DFT results

With optB88-vdW, we obtain for Sr₂TiHfO₆ in P4/mmm a unit cell volume of 131.8 Å³, a number of formula units Z of 1 and a volume per atom of 13.18 Å³. Calculations on MgPd₅ in R32 with r2SCAN yield a unit cell volume (hexagonal axes, Z = 3) of 272.9 Å³. Calculations on CaGaSnH in P3m1 with r2SCAN yield a unit cell volume of 81.16 Å³ and a number of formula units Z of 1. Calculations on InP₃N₆ in I4̄2d with r2SCAN yield a unit cell volume (Z = 4) of 468.0 Å³. With MACE-MPA-0 (machine-learned potential), we obtain for KRbAl₂Ge₂O₈ in P3 a unit cell volume of 229.9 Å³ and a number of atoms in the cell of 14. Calculations on YBe₃O₃F₃ in R3 with r2SCAN yield a unit cell volume (hexagonal axes) of 302.7 Å³ and a number of formula units Z of 3. Calculations on FeRhSi in Pnma with r2SCAN yield a unit cell volume of 154.3 Å³ and a number of atoms in the cell of 12. Calculations on Au in Fm-3m with PBE yield a unit cell volume (4 atoms) of 71.77 Å³. With PBE, we obtain for Cs2PbO3 in Cmc21 a unit cell volume of 568.6 Å³ and a number of atoms in the cell of 24. Calculations on Ga₅NPAs₃ in Cm with r2SCAN yield a unit cell volume of 390.4 Å³ and a number of atoms in the cell of 20. With PBE, we obtain for CsCl-type LaTl a unit cell volume of 63.72 Å³, a number of formula units Z of 1 and a volume per atom of 31.86 Å³. With r2SCAN, we obtain for Pb2HfTiO6 in P4mm a unit cell volume of 134.5 Å³ and a number of atoms in the cell of 10. Calculations on YAuC₂ in Amm2 with LDA (remark: doubtful: it relaxed to a cell whose proportions differ from the given one's by over 8%) yield a unit cell volume of 110.2 Å³ and a number of atoms in the cell of 8. With r2SCAN, we obtain for NaBaIrH₆ in F4̄3m a unit cell volume (36 atoms) of 472.5 Å³. Calculations on Ti13Nb2Al3Sb9 in P63/mcm with r2SCAN yield a unit cell volume of 971.5 Å³ and a number of atoms in the cell of 54. With r2SCAN, we obtain for NaCoN in P2₁/c a unit cell volume of 160.0 Å³, a number of atoms in the cell of 12 and a volume per atom of 13.33 Å³.